Computed values

When LaScCu2Sn2 [P-3m1] is calculated with DFT (r2SCAN), the Cu 3d electron count per atom (filled states) is 9.7, the normalized first moment of the occupied Cu 3d projected density of states about EF is -3.29 eV, the Sn 5s electron count per atom (filled states) is 1.4, the normalized first moment of the occupied Sn 5s projected density of states about EF is -7.77 eV, the Sn 5p electron count per atom (filled states) is 3.3 and the normalized first moment of the occupied Sn 5p projected density of states about EF is -2.53 eV.
When Ti5Fe4Co [P4/mmm] is calculated with DFT (r2SCAN), the Ti 3d electron count per atom (filled states) is 2.9, the normalized first moment of the occupied Ti 3d projected density of states about EF is -2.28 eV, the Fe 3d electron count per atom (filled states) is 7.0, the normalized first moment of the occupied Fe 3d projected density of states about EF is -1.93 eV, the Co 3d electron count per atom (filled states) is 7.8 and the normalized first moment of the occupied Co 3d projected density of states about EF is -2.50 eV.
We ran DFT (r2SCAN) on MoMnAlC [P-3m1] and found that its Mo 4d electron count per atom (filled states) is 5.2, its normalized first moment of the occupied Mo 4d projected density of states about EF is -3.55 eV, its Mn 3d electron count per atom (filled states) is 5.6, its normalized first moment of the occupied Mn 3d projected density of states about EF is -2.98 eV, its Al 3p electron count per atom (filled states) is 2.2 and its normalized first moment of the occupied Al 3p projected density of states about EF is -3.88 eV.
When TiW2Ir9 [P4/mmm] is calculated with DFT (r2SCAN), the Ti 3d electron count per atom (filled states) is 2.8, the normalized first moment of the occupied Ti 3d projected density of states about EF is -3.05 eV, the W 5d electron count per atom (filled states) is 4.8, the normalized first moment of the occupied W 5d projected density of states about EF is -4.31 eV, the Ir 5d electron count per atom (filled states) is 7.9 and the normalized first moment of the occupied Ir 5d projected density of states about EF is -3.95 eV.
We ran DFT (r2SCAN) on Ca3Ga4Ge6 [C2/m] and found that its Ga 4s electron count per atom (filled states) is 1.1, its normalized first moment of the occupied Ga 4s projected density of states about EF is -7.24 eV, its Ga 4p electron count per atom (filled states) is 2.2, its normalized first moment of the occupied Ga 4p projected density of states about EF is -4.07 eV, its Ge 4s electron count per atom (filled states) is 1.3 and its normalized first moment of the occupied Ge 4s projected density of states about EF is -9.01 eV.
We ran r2SCAN+rVV10 on Ba2AgAuP2 [P-6m2] and found that its Ba 5p electron count per atom (filled states) is 6.0, its normalized first moment of the occupied Ba 5p projected density of states about EF is -13.89 eV, its Ag 4d electron count per atom (filled states) is 9.8, its normalized first moment of the occupied Ag 4d projected density of states about EF is -5.41 eV, its Au 5d electron count per atom (filled states) is 9.7 and its normalized first moment of the occupied Au 5d projected density of states about EF is -5.19 eV.
When Sc6Si2BiSe3 [C2/m] is calculated with DFT (r2SCAN), the Bi 6p electron count per atom (filled states) is 3.9, the normalized first moment of the occupied Bi 6p projected density of states about EF is -2.71 eV, the Se 4p electron count per atom (filled states) is 4.8 and the normalized first moment of the occupied Se 4p projected density of states about EF is -4.51 eV.
We ran r2SCAN+U+rVV10 on KCu2MnCl6 [C2/c] and found that its Cl 3p electron count per atom (filled states) is 5.6 and its normalized first moment of the occupied Cl 3p projected density of states about EF is -3.35 eV.
We ran DFT (r2SCAN) on Rb3CuGe4 [Pmmn] and found that its Ge 4p electron count per atom (filled states) is 3.0 and its band center ε_4p − E_VBM of occupied Ge states is -1.78 eV.
We ran DFT (r2SCAN) on Sr2Ga2Sn3 [Cmcm] and found that its Sn 5p electron count per atom (filled states) is 3.1 and its normalized first moment of the occupied Sn 5p projected density of states about EF is -2.52 eV.
We ran r2SCAN+U on angelellite (Fe4O3(AsO4)2) and found that its Fe 3d electron count per atom (filled states) is 5.6, its band center ε_3d − E_VBM of occupied Fe states is -5.55 eV, its As 4s electron count per atom (filled states) is 0.5, its band center ε_4s − E_VBM of occupied As states is -9.44 eV, its As 4p electron count per atom (filled states) is 1.2 and its band center ε_4p − E_VBM of occupied As states is -5.48 eV.
When YCo12B6 [R-3m] is calculated with DFT (r2SCAN), the Y 4d electron count per atom (filled states) is 2.0, the normalized first moment of the occupied Y 4d projected density of states about EF is -2.96 eV, the Co 3d electron count per atom (filled states) is 7.8, the normalized first moment of the occupied Co 3d projected density of states about EF is -2.33 eV, the B 2p electron count per atom (filled states) is 2.7 and the normalized first moment of the occupied B 2p projected density of states about EF is -4.43 eV.